TaNb2Sb [P42/mmc], 121Sb Mössbauer spectrum | r2SCAN | isomer shift against InSb (Sb): 3.47 mm/s | quadrupole coupling (Sb): 0.77 mm/s | field gradient Vzz (Sb): -1.75 ×10²¹ V/m² | field gradient's asymmetry (Sb): 0.74
Pd13Sb2 [P-1, #2], 121Sb Mössbauer spectroscopy | r2SCAN | isomer shift against InSb (Sb): 1.41 mm/s | quadrupole coupling (Sb): 2.29 mm/s | field gradient Vzz (Sb): -5.21 ×10²¹ V/m² | field gradient's asymmetry (Sb): 0.92
NaLi6SbO6 [R-3m], 121Sb Mössbauer spectrum | r2SCAN | isomer shift against InSb (Sb): 8.00 mm/s | quadrupole coupling (Sb): -1.37 mm/s | field gradient Vzz (Sb): 3.12 ×10²¹ V/m² | field gradient's asymmetry (Sb): 0.00
BiNa2SbSe4 [I-4m2, #119], 121Sb Mössbauer spectroscopy | r2SCAN+rVV10 | isomer shift against InSb (Sb): -6.77 mm/s | quadrupole coupling (Sb): 0.04 mm/s | field gradient Vzz (Sb): -0.101 ×10²¹ V/m² | field gradient's asymmetry (Sb): 0.00
CaMg2Sb2 [P-3m1], 121Sb Mössbauer spectrum | r2SCAN+rVV10 | isomer shift against InSb (Sb): 1.61 mm/s | quadrupole coupling (Sb): -0.48 mm/s | field gradient Vzz (Sb): 1.09 ×10²¹ V/m² | field gradient's asymmetry (Sb): 0.00
BaPtSb [I4_1md, #109], 121Sb Mössbauer spectroscopy | r2SCAN+rVV10 | isomer shift against InSb (Sb): 1.20 mm/s | quadrupole coupling (Sb): 4.64 mm/s | field gradient Vzz (Sb): -10.6 ×10²¹ V/m² | field gradient's asymmetry (Sb): 0.28